Ga$_{5}$Al$_{3}$Sb$_{5}$As$_{3}$ [Pm] by DFT-r2SCAN → unit-cell volume 433.0 Å³, number of formula units Z 1, volume per atom 27.06 Å³
TaMo [C2/m] by EAM (force field) → unit cell volume 200.9 Å³, number of atoms in the cell 12